## wolframite-type indium vanadate in P2/c, vacant vanadium site
hybrid DFT (HSE06) results
remark: further charges may be stable
transition level above valence band (0/-1): 1.47 eV
transition level below conduction band (0/-1): 1.56 eV
transition level above valence band (-1/-4): 2.43 eV
transition level below conduction band (-1/-4): 0.61 eV
transition level above valence band (-4/-5): 2.44 eV
transition level below conduction band (-4/-5): 0.60 eV

## Rb5LiO2Te in P4/mmm, rubidium-on-lithium antisite
DD-RSH-CAM results
transition level above valence band (+1/0): 1.94 eV
transition level below conduction band (+1/0): 1.66 eV

## Cu4CdZnSn2S8 in P-42m, zinc-on-copper antisite
hybrid DFT (HSE06) results
transition level above valence band (+1/0): 1.12 eV
transition level below conduction band (+1/0): 0.01 eV

## yttrium carbonate (Y2(CO3)3) in I2_13, hydrogen in an interstitial position
r2SCAN with HSE06 band edges results
transition level above valence band (+1/-1): 4.05 eV
transition level below conduction band (+1/-1): 3.68 eV

## w-aluminum nitride, molybdenum-for-aluminum substitution
r2SCAN with HSE06 band edges results
transition level above valence band (0/-1): 4.44 eV
transition level below conduction band (0/-1): 1.16 eV

## AcBi3S6 in P2_1/m, hydrogen in an interstitial position
DD-RSH-CAM results
transition level above valence band (+1/-1): 1.73 eV
transition level below conduction band (+1/-1): 0.37 eV

## Sr3MgPtO6 in R-3c, fluorine-for-oxygen substitution
r2SCAN with HSE06 band edges results
transition level above valence band (+1/0): 2.20 eV
transition level below conduction band (+1/0): 2.29 eV
transition level above valence band (0/-1): 2.58 eV
transition level below conduction band (0/-1): 1.91 eV

## α-SnO in P4/nmm, K on Sn's site next to a vacancy of Sn
hybrid DFT (HSE06) results
remark: the host may rearrange around K_Sn–v_Sn(-1); at or just beyond a band edge in HSE06
transition level above valence band (-1/-3): -0.05 eV
transition level below conduction band (-1/-3): 0.66 eV

## Ba2Ge2Te5 in Pna2_1, bromine-for-tellurium substitution, Wyckoff site 4a, x = 0.08, y = 0.7, z = 0.55
hybrid DFT (HSE06) results
remark: further charges may be stable
transition level above valence band (+1/-1): 1.17 eV
transition level below conduction band (+1/-1): 0.18 eV

## hexagonal lanthanum oxide, defect pair of a nitrogen-for-oxygen substitution and a nitrogen-for-oxygen substitution
DFT (r2SCAN) results
remark: N_O–N_O(+4) may not be converged; a level of N_O–N_O may be missing
transition level above valence band (+4/+3): 1.08 eV

## In7GaO12 in C2/c, F on O's site, site 8f at 0.13 0.37 0.04
r2SCAN with HSE06 band edges results
remark: Its formation energy is below zero at every Fermi level, so either the crystal takes up this defect in bulk, or a competing phase that would limit it isn't listed
transition level above valence band (+1/0): 2.63 eV
transition level below conduction band (+1/0): 0.02 eV

## barium zirconate (BaZrO3) in R-3c, vanadium-for-zirconium substitution
hybrid DFT (HSE06) results
transition level above valence band (+1/0): 1.86 eV
transition level below conduction band (+1/0): 2.84 eV
transition level above valence band (0/-1): 2.61 eV
transition level below conduction band (0/-1): 2.09 eV
transition level above valence band (-1/-2): 3.86 eV
transition level below conduction band (-1/-2): 0.85 eV

## titanium dioxide-II, fluorine-for-oxygen substitution
hybrid DFT (HSE06) results
remark: further charges may be stable
transition level above valence band (+1/0): 3.65 eV
transition level below conduction band (+1/0): 0.55 eV

## R-niobium pentoxide, chromium-for-niobium substitution
hybrid DFT (HSE06) results
transition level above valence band (+1/0): 0.65 eV
transition level below conduction band (+1/0): 3.16 eV
transition level above valence band (0/-1): 1.95 eV
transition level below conduction band (0/-1): 1.86 eV
transition level above valence band (-1/-2): 2.49 eV
transition level below conduction band (-1/-2): 1.32 eV

## Ba3P2Se8 in P2_1/c, bromine-for-selenium substitution, 4e site (0.12, 0.55, 0.15)
r2SCAN+rVV10 with HSE06 band edges results
transition level above valence band (+1/0): 1.08 eV
transition level below conduction band (+1/0): 0.95 eV
transition level above valence band (0/-1): 1.19 eV
transition level below conduction band (0/-1): 0.84 eV

## barium hydroxybromide (Ba(OH)Br) in Pnma, bromine-on-oxygen antisite
hybrid DFT (HSE06) results
transition level above valence band (+1/-1): 4.15 eV
transition level below conduction band (+1/-1): 1.60 eV

## silver metasilicate (Ag2SiO3) in P2_12_12_1, chromium-for-silver substitution, Wyckoff site 4a, x = 0.1, y = 0.13, z = 0.62
r2SCAN with HSE06 band edges results
remark: further charges may be stable
transition level above valence band (+2/+1): 1.04 eV
transition level below conduction band (+2/+1): 0.98 eV

## K4Er3ScO8 in R-3m, potassium-on-erbium antisite
r2SCAN with HSE06 band edges results
remark: further charges may be stable; 4f levels left out
transition level above valence band (-1/-2): 1.72 eV
transition level below conduction band (-1/-2): 3.78 eV

## Ba5Sb4 in Cmce, tellurium-for-antimony substitution, Wyckoff position 8d at (0.2, 0, 0)
hybrid DFT (HSE06) results
transition level above valence band (+1/0): 0.43 eV
transition level below conduction band (+1/0): 0.30 eV
transition level above valence band (0/-1): 0.43 eV
transition level below conduction band (0/-1): 0.30 eV

## HgBeSe2 in Pna2_1, aluminum-for-beryllium substitution
DD-RSH-CAM results
transition level above valence band (+1/0): 2.23 eV
transition level below conduction band (+1/0): 0.01 eV

## BiSb3Se6 in P2_1/m, tellurium-for-antimony substitution, 2e site (0.35, 0.25, 0.93)
r2SCAN+rVV10 with HSE06 band edges results
transition level above valence band (+1/-1): 0.58 eV
transition level below conduction band (+1/-1): 0.25 eV

## MgZn7O8 in Cm, chlorine-for-oxygen substitution, Wyckoff site 2a, x = 0.28, y = 0, z = 0.67
hybrid DFT (HSE06) results
remark: further charges may be stable
transition level above valence band (+1/0): 2.77 eV
transition level below conduction band (+1/0): 0.04 eV

## α-Mg3Bi2 in P-3m1, O on Bi's site
r2SCAN+rVV10 with HSE06 band edges results
transition level above valence band (+1/0): 0.24 eV
transition level below conduction band (+1/0): 0.00 eV

## WMoS4 in P-6m2, hydrogen in an interstitial position
DD-RSH-CAM results
transition level above valence band (+1/0): 1.00 eV
transition level below conduction band (+1/0): 0.42 eV
transition level above valence band (0/-1): 1.26 eV
transition level below conduction band (0/-1): 0.17 eV